formula & space group & functional & enthalpy of formation [eV/atom] \\
\hline
Mg$_3$CdZr$_4$Zn$_4$ & I4mm & r2SCAN+SOC & -0.15 \\
AlSnO$_3$ & P$\bar{3}$1m & r²SCAN & -2.37 \\
TcCuF$_6$ & R$\bar{3}$ & RPA@r2SCAN & -1.84 \\
TlPuTe$_2$ & R$\bar{3}$m & r2SCAN+rVV10 & -1.04 \\